Ti3NbSi2Ge2 (space group Pmmm, #47) / PET-MAD-S 1.6 (machine-learned potential) / cell volume V 123.5 Å³ / number of formula units Z 1
MoCrF6 (space group R-3, #148) / r²SCAN+U / cell volume V (hexagonal axes) 308.6 Å³ / number of formula units Z 3
PbGa2Mg4Ba (space group P4/mmm, #123) / r²SCAN+rVV10 / cell volume V 206.3 Å³ / number of atoms in the cell 8
cinnabar-type cadmium(II) telluride / Stillinger-Weber (force field) / cell volume V 192.4 Å³ / number of atoms in the cell 6
Re2C (space group P63/mmc, #194) / revTPSS / cell volume V (Z = 2) 68.28 Å³
CdO (cadmium monoxide) (space group P4/nmm, #129) / r²SCAN+rVV10 / cell volume V (4 atoms) 53.08 Å³ / volume per atom 13.27 Å³
Ba4SnGe3O12 (space group P1) / PBEsol / cell volume V 340.7 Å³ / number of formula units Z 1
InFeBr6 (space group P-1) / HSE06 / cell volume V (Z = 1) 225.4 Å³ / volume per atom 28.17 Å³
LaAgF4 (space group P4/mmm) / r2SCAN / cell volume V (Z = 1) 95.21 Å³ / volume per atom 15.87 Å³
SiO2 (silicon(IV) oxide) (space group Pna21, #33) / PBEsol / cell volume V 182.5 Å³ / number of atoms in the cell 12
HSF (space group P21, #4) / r²SCAN+D4 / cell volume V (Z = 2) 73.56 Å³
NiScO3 (space group P4mm, #99) / SevenNet-l3i5 (machine-learned potential) (remark: doubtful: it relaxed to a cell whose proportions differ from the given one's by over 8%) / cell volume V 54.83 Å³ / number of formula units Z 1
Pb2TlIr2 (space group P-3m1, #164) / PBEsol / cell volume V 106.9 Å³ / number of atoms in the cell 5
K2NiF4-type distrontium stannate (space group I4/mmm, #139) / r2SCAN / cell volume V 208.9 Å³ / number of atoms in the cell 14
GaCd2AgS4 (space group I-42m, #121) / PBEsol / cell volume V 365.2 Å³ / number of atoms in the cell 16
YNaCs2H6 (space group Fm-3m, #225) / PBE0 / cell volume V (Z = 4) 792.0 Å³
Be3Tc (space group Pm-3m, #221) / r2SCAN / cell volume V 38.36 Å³ / number of formula units Z 1
RuW2NbO8 (space group Cmmm, #65) / PET-OMat-S (machine-learned potential) (remark: doubtful: it relaxed to a cell whose proportions differ from the given one's by over 8%) / cell volume V 287.8 Å³ / number of formula units Z 2
TaNb3Ni2 (space group Amm2) / r2SCAN / cell volume V 184.6 Å³ / number of formula units Z 2
Ag3Cu2Al2 (space group R3m) / r2SCAN / cell volume V (hexagonal axes, 21 atoms) 318.2 Å³ / volume per atom 15.15 Å³
F (elemental fluorine) (space group R-3m, #166) / LDA / cell volume V (hexagonal axes) 65.89 Å³ / number of atoms in the cell 6 / volume per atom 10.98 Å³
Li2KSb (space group Fm-3m, #225) / PBE / cell volume V (Z = 4) 376.6 Å³ / volume per atom 23.54 Å³
AuMo2 (space group I4/mmm, #139) / PET-OMAD-S (machine-learned potential) / cell volume V (6 atoms) 94.49 Å³ / volume per atom 15.75 Å³
In2Rh5Sc3 (space group R-3m, #166) / r2SCAN / cell volume V (hexagonal axes) 490.8 Å³ / number of atoms in the cell 30 / volume per atom 16.36 Å³